Calculated properties

[r2SCAN] TaPtAl (space group F-43m, cubic): enthalpy of formation = -0.78 eV/atom
[r2SCAN with HSE06 band edges] Ca2Al2O5 (space group Ima2), N on O's site, site 8c at 0.14 0.06 0.48 (remark: further charges may be stable): emission bandwidth at room temperature for electron capture by a center of charge 0 = 0.74 eV
[HSE06] VGe2 (space group Fddd, orthorhombic): calculated bandgap energy = 0.00 eV
[r2SCAN] CuAuF5 (space group P-1, triclinic): K_0 = 41 GPa
[r2SCAN+rVV10 shifted to the HSE06 gap] ZrTeSe4 (space group P2/m, monoclinic): calculated blueshift of the absorption onset from the bandgap = 0.13 eV, lowest photon energy with direct absorption coefficient α_dir ≥ 10 μm⁻¹ = 1.64 eV, direct-transition absorption coefficient α(589 nm) = 55 per μm, photovoltaic efficiency limit of a 0.5 μm film from direct optical transitions = 29.3 %
[r2SCAN+rVV10 with HSE06 band edges] Fm-3m Na2Se(111) on P-3m1 SrMg2Bi2(0001): VBO (Na2Se − SrMg2Bi2) = -2.63 eV, CBO (Na2Se − SrMg2Bi2) = -0.248 eV
[HSE06] β-Si3N4, nearest-neighbor Ge_Si–Mg_Si pair (remark: Ge_Si–Mg_Si(-4) has rearranged away from the named sites; some electrons of Ge_Si–Mg_Si(-4) may be the host's own; Ge_Si–Mg_Si(-4) may not be converged): M_tot (q = -4) = 0 μ_B
[r2SCAN+rVV10 with HSE06 band edges] wurtzite MgSe (space group P63mc, hexagonal): p-type doping limit above the VBM = 0.33 eV, n-type pinning energy below the conduction band minimum = -0.61 eV
[r2SCAN+rVV10] RbTl3Pa2Se6 (space group C2/m, monoclinic): volume per atom = 31.7 Å³ per atom
[r2SCAN+U] CaLaMgNbO6 (space group P21, monoclinic): enthalpy of formation = -3.42 eV/atom
[r2SCAN] Sc4Ru2RhSn (space group R-3m): shear modulus G = 51.6 GPa, elastic modulus (E) = 137 GPa, Poisson's ratio (μ) = 0.33, density = 7.09 g/cm^3, bulk modulus (K) = 133 GPa, universal elastic anisotropy (A_U) = 0.40
[r2SCAN] SrTeO3 (space group C2): energy above the hull (EAH) = 0.0 meV per atom, E_coh per atom = 4.62 eV/atom, density = 4.84 g/cm^3, ΔH_f (incl. SOC) = -2.094 eV/atom; vs experimental value: SrTeO3 (phase not stated): density = 4.82 g/cm³
[PBEsol] Mg2Pb3S3Se2 (space group Cm, monoclinic), neutral v_S defect (site 1 of 3), 30-atom supercell (remark: doubtful): calculated widest gap in the density of states around E_F = 0.228 eV
[r2SCAN+rVV10 with HSE06 band edges] CaS(100) (Fm-3m)/ScF3(100) (Pm-3m) heterointerface: VBO (CaS − ScF3) = 4.51 eV, CBO (CaS − ScF3) = -0.89 eV
[r2SCAN+rVV10] InVO2(SeO3)2 (space group Pm, monoclinic): enthalpy of formation = -1.56 eV/atom
[r2SCAN] HfZnGa (space group P-6m2, hexagonal): mean interband ε″ (800–2500 nm) = 21